cubic Laves phase TiCr₂
functional: GGA-PBEsol
lowest optical-branch frequency at the BZ center (negative for an imaginary mode): 235.2 cm-1

MgV6O15 in Cm
functional: r²SCAN+U
ħω_p: 1.09 eV
root-mean-square Fermi velocity: 3.36 ×10⁵ m/s
λ × ρ0: 140 ×10⁻¹⁶ Ω m²
minimum unscreened plasma frequency: 0.02 eV
maximum plasma energy ħω_p: 1.88 eV
product of resistivity and electron mean free path along the most favourable axis: 46.7 ×10⁻¹⁶ Ω m²

rutile SnO₂
functional: DFT-LDA
maximum phonon frequency at Γ with the non-analytical term correction: 755 cm-1

intermetallic Gd₂MgIr₂ in Immm
functional: r2SCAN meta-GGA
remark: the magnetic order is undecided
magnetization M: 0.00 μ_B/atom

scandium oxide (Sc₂O) in P3̄m1
functional: RPA@r²SCAN
formation energy from the elements: -2.05 eV per atom

silver copper chloride (Ag₅CuCl₈) in I4̄
functional: HSE06 hybrid DFT
theoretical band gap: 0.00 eV

LiPd2Be15 in P3m1
functional: phonons alone in r²SCAN, at 300 K
electronic mean free path ℓ at T = 300 K from r²SCAN, with any spin–orbit coupling correction included: 18.0 nm
intrinsic (phonon-limited) resistivity ρ at 300 K: 15.24 uOhm cm

yttrium zinc antimonide (Y₆Zn₂Sb) in Immm
functional: r2SCAN meta-GGA
Zn–Zn nearest-neighbor distance: 2.57 Å
dNN(Y–Zn): 2.88 Å
dNN(Y–Sb): 3.12 Å